DFT results

Within PET-OMat-S (machine-learned potential), orthorhombic Ag$_2$GeSSe$_2$ (space group Cmc2$_1$) is found to have a volume of the conventional unit cell (Z = 4) of 603.9 Å³ and a volume per atom of 25.16 Å³.

tetragonal Cs$_2$Na$_6$Pd (space group P$\bar{4}$m2) was studied in r2SCAN+rVV10, where its volume of the conventional unit cell equals 494.2 Å³, its number of formula units Z equals 1 and its volume per atom equals 54.91 Å³.

Within r2SCAN+rVV10, Nb4Hg2C3 (space group P-3m1) is found to have a volume of the conventional unit cell (Z = 1) of 128.2 Å³.

Within GFN1-xTB (tight binding), monoclinic Ga$_3$Al$_2$P$_4$Sb (space group Cm) is found to have a volume of the conventional unit cell of 462.0 Å³ and a number of atoms in the cell of 20.

Within r2SCAN+rVV10, VPdCuP2 (space group P21/m) is found to have a volume of the conventional unit cell (Z = 4) of 272.2 Å³ and a volume per atom of 13.61 Å³.

Within DFT-r2SCAN, orthorhombic La$_2$Ni$_3$Pd$_4$ (space group Fmmm) is found to have a volume of the conventional unit cell (36 atoms) of 613.3 Å³.

cubic BaSrMgReO$_6$ (space group F$\bar{4}$3m) was studied in PET-OMat-S (machine-learned potential), where its volume of the conventional unit cell equals 527.9 Å³, its number of atoms in the cell equals 40 and its volume per atom equals 13.20 Å³.

Within r2SCAN+rVV10, Mo2S5 (space group C2/c) is found to have a volume of the conventional unit cell of 510.2 Å³, a number of formula units Z of 4 and a volume per atom of 18.22 Å³.

orthorhombic CrMn$_2$Co$_3$ (space group Cmmm) was studied in DFT-r2SCAN, where its volume of the conventional unit cell (24 atoms) equals 276.2 Å³.

Within DFT-r2SCAN, tetragonal Hf$_2$TaN$_2$ (space group P4/nmm) is found to have a volume of the conventional unit cell (10 atoms) of 130.6 Å³.

rhombohedral KSnSb (space group R3m) was studied in mBEEF, where its volume of the conventional unit cell (hexagonal axes, 9 atoms) equals 336.0 Å³ and its volume per atom equals 37.34 Å³.

yttrium indium bismuth carbide (Y₆InBiC₂) (space group Fm3̄m) was studied in DFT-r2SCAN, where its volume of the conventional unit cell equals 946.5 Å³ and its number of atoms in the cell equals 40.